Simulation summary

Formula  Space group  Method  Result
magnesium tungsten oxide (Mg$_{4}$W$_{2}$O$_{9}$)  C2/c  r2SCAN+U  constant-volume heat capacity (Cv, 50 K) 27 J/(mol K); constant-volume heat capacity (Cv, 100 K) 93 J/(mol K); constant-volume heat capacity (Cv, 200 K) 213 J/(mol K); constant-volume heat capacity (Cv, 298 K) 278 J/(mol K); constant-volume heat capacity (Cv, 600 K) 344 J/(mol K); constant-volume heat capacity (Cv, 1000 K) 363 J/(mol K)
Sc-Co-Cu compound Sc$_{4}$CoCu$_{3}$  P4/mmm  r²SCAN  E$_{hull}$ 1 meV per atom; crystal binding energy relative to isolated atoms 4.35 eV atom⁻¹; total DOS at the Fermi energy 0.61 per eV per atom; bare electronic specific heat coefficient γ 11.44 mJ/(mol K²); ρ 5.36 g/cm³
Sc-Ni-Cu-Al compound Sc$_{4}$NiCu$_{2}$Al  R$\bar{3}$m  r²SCAN  E$_{hull}$ 22 meV per atom; crystal binding energy relative to isolated atoms 4.39 eV atom⁻¹; total DOS at the Fermi energy 0.72 per eV per atom; bare electronic specific heat coefficient γ 13.52 mJ/(mol K²); ρ 4.73 g/cm³
Cu$_{6}$Sn$_{5}$ with Au substituted for 6 of the 12 Cu atoms and Zn for 5 of the 10 Sn atoms  -  r²SCAN  volume change on formation from the elements 2.60 %; heat of formation (ΔH$_{form}$) -0.107 eV/atom; energy above competing phases 0.040 eV/atom